According to r2SCAN+rVV10, B2 PbTe has a N(EF) with SOC of 0.78 per eV per atom.
At the r2SCAN level, Ho2Ni2Sn (P4/mbm) shows a N(EF) with SOC of 0.55 per eV per atom.
At the r2SCAN+rVV10 level, RhPdBi4 (P4/mmm) shows a N(EF) with SOC of 0.45 per eV per atom.
According to r2SCAN+rVV10, NaPbCu2Cl6 (P1) has a N(EF) with SOC of 0.14 per eV per atom.
At the r2SCAN level, ScTiIrCu (F-43m) shows a N(EF) with SOC of 0.86 per eV per atom and a SOC-corrected cohesive energy of 5.34 eV per atom.
According to r2SCAN, SrAg4Bi2 (R-3m) has a N(EF) with SOC of 0.18 per eV per atom.
According to r2SCAN, Ba2Au4Ga3Si (P-4m2) has a N(EF) with SOC of 0.55 per eV per atom.
According to r2SCAN, Ca2Pd3AuSn4 (P-4m2) has a N(EF) with SOC of 0.40 per eV per atom.